{"compound": "YPd2Sn", "space_group": "Fm-3m", "method": "PET-OMAD-S (machine-learned potential)", "lowest optical phonon at the zone centre (negative if imaginary) [cm⁻¹]": 69.64, "mean linear thermal expansion coefficient at 300 K [10⁻⁶/K]": 20.28, "mean Grüneisen parameter at 300 K": 3.256, "heat capacity at constant pressure at 300 K [J/(mol K)]": 103.04, "entropy at 298.15 K [J/(mol K)]": 182.20}